First-principles data

With r2SCAN, we obtain for ordered PbZr₀.₆Ti₀.₄O₃ (R3m, no. 160) a largest purely electronic Pockels coefficient rel of 1.59 pm/V.
With r2SCAN, we obtain for CsMgAsO4·6H2O (F-43m) a largest purely electronic Pockels coefficient rel of 0.76 pm/V and a refraction index of 1.517.